Calculated properties

* Ga4 Ti2 Tm1 (space group I4/mmm): DFT (r2SCAN) net non-4f magnetic moment 0.00 μB per formula unit
* B2 Co5 Pr2 (space group Cmcm): DFT (r2SCAN) net non-4f magnetic moment 0.00 μB per formula unit
* Tm2NpN4 (space group Pbam): DFT (r2SCAN) net non-4f magnetic moment 0.00 μB per formula unit
* Ra2PmRuO6 (space group Fm-3m): DFT (r2SCAN) net non-4f magnetic moment 0.00 μB per formula unit
* Cs2 O12 Te3 Tm1 (space group R-3m): DFT (r2SCAN) (remark: 4f levels left out) net non-4f magnetic moment 1 μB per formula unit, magnetisation excluding the 4f contribution 0.040 T, percentage spin polarisation at EF without 4f moments -96
* Er3 Fe1 Si3 (space group C2/m): DFT (r2SCAN) net non-4f magnetic moment 0.00 μB per formula unit
* Co1 Cu2 Ho1 O7 Ra2 (space group Pmmm): r²SCAN+U net non-4f magnetic moment 0.00 μB per formula unit